{"compound": "VIr3", "space_group": "Pm-3m", "system": "at 6 GPa", "method": "PBEsol+DMFT", "γ [mJ/(mol K²)]": 5.244}
{"compound": "Bi4Ba3O12", "space_group": "Im-3m", "method": "r2SCAN", "energy above the ground-state hull [meV atom⁻¹]": 21, "cohesive energy per atom [eV atom⁻¹]": 4.34, "density of states at the Fermi level [per eV per atom]": 0.08, "bare Sommerfeld coefficient [mJ/(mol K²)]": 3.6, "density [g/cm3]": 7.63, "heat of formation with spin-orbit effects included [eV atom⁻¹]": -1.637}
{"compound": "ThPo2Br2", "space_group": "C2/m", "method": "r²SCAN+rVV10", "Cv (T = 50 K) [J/(mol K)]": 75.5, "Cv (T = 100 K) [J/(mol K)]": 107.0, "Cv (T = 200 K) [J/(mol K)]": 119.5, "Cv (T = 298 K) [J/(mol K)]": 122.5, "Cv (T = 600 K) [J/(mol K)]": 124.0, "Cv (T = 1000 K) [J/(mol K)]": 124.5}
{"compound": "Ga5NiIr6", "system": "slab model of the (001) surface, around 13 Å thick, {110} surface in the parent cubic setting, substitutional Al on the outermost Ga sites", "method": "PBEsol+DMFT", "γ [mJ/(mol K²)]": 21.28}